Mg3Rh4As (P4/mmm) | r²SCAN | conventional cell volume (8 atoms) 115.6 Å³